| crystal | space group | theory | result |
|---|---|---|---|
| La2In3Sn3 | P4mm | r²SCAN | conventional cell volume 220.2 Å³; number of atoms in the cell 8 |
| AuAgSn₂ | Pmma, #51 | MACE-MPA-0 (machine-learned potential) | conventional cell volume 191.9 Å³; number of atoms in the cell 8 |
| PdTeS | P212121 | r²SCAN+rVV10 | conventional cell volume (Z = 4) 275.2 Å³ |
| SrV₈O₂₀ | P2, #3 | r²SCAN+U | conventional cell volume (Z = 1) 397.3 Å³ |
| Mo2GaC MAX phase | P63/mmc | GGA-PBEsol | conventional cell volume 104.1 Å³; number of formula units Z 2 |
| Cs₂Th(BO₃)₂ | R-3m, #166 | r²SCAN | conventional cell volume (hexagonal axes) 573.2 Å³; number of formula units Z 3 |
| alpha-GeSe | Pnma | PET-OMat (a learned potential that was trained on PBE), at its own relaxed structure and not DFT's | conventional cell volume (8 atoms) 198.2 Å³ |
| Y₂BiSbO₆ | R3, #146 | GGA-PBEsol | conventional cell volume (hexagonal axes, Z = 3) 477.3 Å³ |
| PdSeO₃ | P2₁/m, #11 | LDA | conventional cell volume (Z = 2) 140.5 Å³ |
| Pd₂PtAgB | P4/mmm, #123 | r²SCAN | conventional cell volume (5 atoms) 72.40 Å³ |
| VTe₂ | P6₃mc, #186 | r²SCAN+D3(BJ) | conventional cell volume 155.9 Å³; number of atoms in the cell 6 |
| Hf₄ZrRh | P4/mmm, #123 | r²SCAN | conventional cell volume (6 atoms) 123.7 Å³; volume per atom 20.61 Å³ |
| La₂PtAu₃Zn₄ | P-4m2, #115 | r²SCAN | conventional cell volume (Z = 1) 204.0 Å³ |
| antifluorite Ag₂Te | - | PET-OMat-S (machine-learned potential) | conventional cell volume (Z = 4) 306.9 Å³ |
| ScB₇N₈ | Amm2, #38 | rev-vdW-DF2 | conventional cell volume 291.1 Å³; number of formula units Z 2 |
| Ti₃CrGaAl₁₁ | P4mm, #99 | GGA-PBE | conventional cell volume 248.6 Å³; number of formula units Z 1 |